Simulation summary

Formula, Space group, Case, experiment, Method, Result
triclinic C₂₀H₁₂N₄NiS₈, P1̄, at a pressure of 4 GPa, -, PBEsol+DMFT, Sommerfeld constant 22.68 mJ/(mol K²)
orthorhombic Mo₂RhPt, Pmmm, -, -, PBEsol+DMFT, Sommerfeld constant 8.196 mJ/(mol K²)
calcite-type FeBO₃, -, -, -, "r²SCAN+U, quasi-harmonic to first order, at constant pressure, with the electrons' part, if any", isobaric heat capacity Cp at 300 K from r2SCAN with a Hubbard U correction 78.5 J/(mol K)
10H-ZnS, P63mc, -, "ZnS (phase not stated): heat capacity 45.6 J/(mol K) (296 K, CVD, standard grade); ZnS (sphalerite, F-43m): bulk modulus 77.1 GPa (298 K, adiabatic, from single-crystal constants)", DFT-r2SCAN, bulk modulus (300 K) 76 GPa; isobaric heat capacity at 300 K 45.2 J/(mol K); heat capacity per unit mass at 300 K 0.465 kJ/(kg K)
tetragonal Hf₄CoPd, P4/mmm, -, -, PBEsol+DMFT, Sommerfeld constant 17.916 mJ/(mol K²)
Hf2Ti2C, P-3m1, on the lattice of Hf2Ti2O, -, PBEsol+DMFT, Sommerfeld constant 8.405 mJ/(mol K²)
rhombohedral BiInO₃, R3̄, -, -, DFT-r2SCAN, heat capacity at constant volume (50 K) 24.5 J/(mol K); heat capacity at constant volume (100 K) 53.5 J/(mol K); heat capacity at constant volume (200 K) 90.0 J/(mol K); heat capacity at constant volume (298 K) 105.5 J/(mol K); heat capacity at constant volume (600 K) 119.0 J/(mol K); heat capacity at constant volume (1000 K) 122.5 J/(mol K)
triclinic Hg(HF)₂(AsF₆)₂, P1̄, -, -, r²SCAN+rVV10, heat capacity at constant volume (50 K) 95 J/(mol K); heat capacity at constant volume (100 K) 171 J/(mol K); heat capacity at constant volume (200 K) 285 J/(mol K); heat capacity at constant volume (298 K) 352 J/(mol K); heat capacity at constant volume (600 K) 424 J/(mol K); heat capacity at constant volume (1000 K) 446 J/(mol K)